DFT results

With r2SCAN+rVV10 with HSE06 band edges, we obtain for I4/mmm NbPd3(001) on P4/nmm PbBrF(001) (remark: this method failed a lab check: a barrier's change between two metals on one substrate) an electron Schottky barrier of -0.0277 eV and a hole Schottky barrier of 3.29 eV.

With SOGGA, we obtain for CuAlBr₄ (copper(I) tetrabromoaluminate) (I4̄) (cell parameters taken from CuAlCl₄) a minimum optical phonon frequency ω_min at the Γ point (imaginary modes negative) of 59.35 cm⁻¹.

With rev-vdW-DF2, we obtain for MgSnZn2O4 (Imm2) a V/N of 17 Å3/atom.

Calculations on CaZn2Cl6 (C2/m) with r2SCAN+rVV10 yield an E_vac − E_CBM (monolayer) of 3.14 eV, a layer height h from lowest to highest nucleus of 7.74 Å, an interlayer d-spacing of the bulk of 9.92 Å and a shortest interlayer contact of 3.62 Å.

Calculations on a P_Ir center in Ba₂IrO₄ (I4/mmm) (sublattice concentration 1/5) with PBEsol yield an a of 4.075 Å, a lattice constant c of 13.02 Å, an average nearest-neighbor distance at the 6-coordinate dopant site of 1.960 Å and a ΔV/V (per-atom volumes) of 2.785 %.

Calculations on a neutral O vacancy in ilmenite NiTiO3 (R-3) (O-rich) with r2SCAN+U yield a total moment difference (final − initial) of 0.0 μB.

With r²SCAN, we obtain for C₅H₆BiCl₄N (Cc) a RI for light linearly polarised in the direction θ = 11° (from z), φ = 0° (from x) of 1.730, a RI for light linearly polarised in the direction θ = 79° (from z), φ = 180° (from x) of 1.811 and a refractive index for light polarized along the b axis of 1.838.

With HSE06, we obtain for Sb on Si's site next to interstitial C in diamond cubic Si (Fd-3m) a pair binding energy for (Sb_Si–Cᵢ)⁺² formed from Sb_Si⁺¹ + Cᵢ⁺¹ (positive means attraction) of -0.02 eV, a pair binding energy for (Sb_Si–Cᵢ)⁺¹ formed from Sb_Si⁺¹ + Cᵢ⁰ (positive means attraction) of 0.29 eV, a pair binding energy for (Sb_Si–Cᵢ)⁰ formed from Sb_Si⁺¹ + Cᵢ⁻¹ (positive means attraction) of 0.64 eV and a pair binding energy for (Sb_Si–Cᵢ)⁻¹ formed from Sb_Si⁺¹ + Cᵢ⁻¹ + e⁻ (positive means attraction) of 0.73 eV.

Calculations on ZrPt₆Cu₅ (Cmmm) with r²SCAN yield a Zr 4d contribution to N(EF) in states per eV per Zr atom of 0.28, a Pt 5d contribution to N(EF) in states per eV per Pt atom of 0.31 and a Cu 3d contribution to N(EF) in states per eV per Cu atom of 0.16.

With r²SCAN, we obtain for NaInTiF₆ (P312) (remark: without LO-TO splitting) a highest Γ-point phonon frequency of 581 cm⁻¹.

With r²SCAN, we obtain for Zr₆Cu₅Ga (Immm) a number of 4d electrons per zirconium atom in filled states of 3.2, an EF-referenced center of mass of the occupied Zr 4d partial DOS of -2.02 eV, a number of 3d electrons per copper atom in filled states of 9.6, an EF-referenced center of mass of the occupied Cu 3d partial DOS of -3.35 eV, a number of 4s electrons per gallium atom in filled states of 1.2 and an EF-referenced center of mass of the occupied Ga 4s partial DOS of -6.86 eV.

Calculations on p-type carriers in NaHF₂ (sodium bifluoride) (R3̄m) with HSE06 + SOC yield an absolute Seebeck coefficient S(T = 900 K) at doping level N = 1e+18 cm⁻³ of 923 μV K⁻¹, an absolute Seebeck coefficient S(T = 900 K) at doping level N = 1e+19 cm⁻³ of 725 μV K⁻¹, an absolute Seebeck coefficient S(T = 900 K) at doping level N = 1e+20 cm⁻³ of 527 μV K⁻¹ and an absolute Seebeck coefficient S(T = 900 K) at doping level N = 1e+21 cm⁻³ of 329 μV K⁻¹.